At the DFT (r2SCAN) level, AuCo$_{2}$Y$_{5}$ [I4/mcm, no. 140] shows a mean Bader atomic volume of yttrium of 18.9 Å3, a mean Bader atomic volume of cobalt of 26.9 Å3 and a mean Bader atomic volume of gold of 42.3 Å3.